DFT-r2SCAN gives the (100) surface of TiRu2OsAl2 (Cmmm) a N2 adsorption energy ΔE_ads in the molecular state from r2SCAN of -0.86 eV.